- rhombohedral LiNpBr6 (R-3, No. 148): DFT-HSE06 calculated minimum direct energy gap 1.92 eV
- tetragonal Eu2Be2SiO7 (P-421m, No. 113): DFT-HSE06 calculated minimum direct energy gap 3.39 eV